Computed values

europium gadolinium copper sulfide EuGdCuS₃ (Cmcm) / r²SCAN / avg. Bader vol. (Eu): 20.0 Å^3 / avg. Bader vol. (Gd): 16.1 Å^3 / avg. Bader vol. (Cu): 13.1 Å^3 / avg. Bader vol. (S): 26.7 Å^3
intermetallic Sc₃IrCu (Cmcm) / r²SCAN / avg. Bader vol. (Sc): 13.4 Å^3 / avg. Bader vol. (Ir): 31.6 Å^3 / avg. Bader vol. (Cu): 21.7 Å^3
InSn2Sb3 (I4/mmm) / r2SCAN+rVV10 / avg. Bader vol. (In): 23.2 Å^3 / avg. Bader vol. (Sn): 25.3 Å^3 / avg. Bader vol. (Sb): 31.8 Å^3
manganese osmium oxide MnOs₂O₈ (P1̄) / r2SCAN+rVV10 / avg. Bader vol. (Mn): 8.1 Å^3 / avg. Bader vol. (Os): 11.5 Å^3 / avg. Bader vol. (O): 13.5 Å^3
palladium vanadium sulfide PdV₂S₄ (P1̄) / r²SCAN / avg. Bader vol. (Pd): 16.4 Å^3 / avg. Bader vol. (V): 9.3 Å^3 / avg. Bader vol. (S): 21.5 Å^3
AlRhNpO6 (P42nm) / r2SCAN+U / avg. Bader vol. (Al): 3.3 Å^3 / avg. Bader vol. (Rh): 11.6 Å^3 / avg. Bader vol. (Np): 13.8 Å^3 / avg. Bader vol. (O): 11.9 Å^3
Cs2Mg3F8 (C2/m) / r²SCAN / avg. Bader vol. (Cs): 35.9 Å^3 / avg. Bader vol. (Mg): 4.6 Å^3 / avg. Bader vol. (F): 16.3 Å^3
intermetallic YZrGa₆ (P4/mmm) / r²SCAN / avg. Bader vol. (Y): 14.8 Å^3 / avg. Bader vol. (Zr): 15.3 Å^3 / avg. Bader vol. (Ga): 19.1 Å^3
C₁₄H₈F₆N₂ (P2₁/c) / r2SCAN+rVV10 / avg. Bader vol. (C): 9.6 Å^3 / avg. Bader vol. (H): 6.4 Å^3 / avg. Bader vol. (N): 12.8 Å^3 / avg. Bader vol. (F): 14.9 Å^3
potassium lithium protactinium telluride K₂Li₂PaTe₄ (C2/m) / r2SCAN+rVV10 / avg. Bader vol. (K): 23.2 Å^3 / avg. Bader vol. (Li): 3.9 Å^3 / avg. Bader vol. (Pa): 23.5 Å^3 / avg. Bader vol. (Te): 52.8 Å^3
SrRuSbO₆ (P312) / r²SCAN / avg. Bader vol. (Sr): 17.8 Å^3 / avg. Bader vol. (Ru): 10.0 Å^3 / avg. Bader vol. (Sb): 9.2 Å^3 / avg. Bader vol. (O): 15.2 Å^3
bismuth iridium oxide Bi₄Ir₆O₁₉ (I23) / r²SCAN / avg. Bader vol. (Bi): 18.1 Å^3 / avg. Bader vol. (Ir): 11.2 Å^3 / avg. Bader vol. (O): 11.8 Å^3
RaCm₂Si₂S₈ (Cc) / r2SCAN+rVV10 / avg. Bader vol. (Ra): 30.3 Å^3 / Bader basin volume averaged over Cm sites: 19.9 Å^3 / avg. Bader vol. (Si): 5.5 Å^3 / avg. Bader vol. (S): 29.6 Å^3
Pb₂Cu(OH)₂Br₃ (I4₁/acd) / r2SCAN+rVV10 / avg. Bader vol. (Pb): 23.7 Å^3 / avg. Bader vol. (Cu): 14.2 Å^3 / avg. Bader vol. (O): 14.4 Å^3 / avg. Bader vol. (H): 2.3 Å^3 / avg. Bader vol. (Br): 33.7 Å^3
intermetallic La₂Pd₃Cu (Pmm2) / r²SCAN / avg. Bader vol. (La): 21.8 Å^3 / avg. Bader vol. (Pd): 23.6 Å^3 / avg. Bader vol. (Cu): 18.2 Å^3
RbTlBeF4 (P21/m) / r²SCAN / avg. Bader vol. (Rb): 25.1 Å^3 / avg. Bader vol. (Tl): 31.2 Å^3 / avg. Bader vol. (Be): 1.3 Å^3 / avg. Bader vol. (F): 16.5 Å^3
Sc3Ni2Si4 (Pnma) / r²SCAN / avg. Bader vol. (Sc): 10.9 Å^3 / avg. Bader vol. (Ni): 15.0 Å^3 / avg. Bader vol. (Si): 18.7 Å^3
TlVCl₂F (P4/mmm) / r2SCAN+U / avg. Bader vol. (Tl): 28.0 Å^3 / avg. Bader vol. (V): 11.2 Å^3 / avg. Bader vol. (Cl): 26.0 Å^3 / avg. Bader vol. (F): 14.8 Å^3
TaVSn (I4mm) / r²SCAN / avg. Bader vol. (Ta): 18.3 Å^3 / avg. Bader vol. (V): 12.7 Å^3 / avg. Bader vol. (Sn): 21.1 Å^3
niobium molybdenum oxide NbMo₂O₆ (P4₂nm) / r2SCAN+U / avg. Bader vol. (Nb): 9.0 Å^3 / avg. Bader vol. (Mo): 11.4 Å^3 / avg. Bader vol. (O): 12.4 Å^3
calcium vanadium oxide CaV₂O₄ (P2₁/m) / r2SCAN+U / avg. Bader vol. (Ca): 12.6 Å^3 / avg. Bader vol. (V): 7.8 Å^3 / avg. Bader vol. (O): 13.9 Å^3
AgZn2Ga (Imm2) / r²SCAN / avg. Bader vol. (Ag): 17.6 Å^3 / avg. Bader vol. (Zn): 14.5 Å^3 / avg. Bader vol. (Ga): 16.1 Å^3
Ni3Se4 (R-3m) / r2SCAN+rVV10 / avg. Bader vol. (Ni): 11.0 Å^3 / avg. Bader vol. (Se): 21.8 Å^3
bismuth manganese oxide BiMn₃O₈ (P4₃32) / r2SCAN+U / avg. Bader vol. (Bi): 17.7 Å^3 / avg. Bader vol. (Mn): 6.7 Å^3 / avg. Bader vol. (O): 14.2 Å^3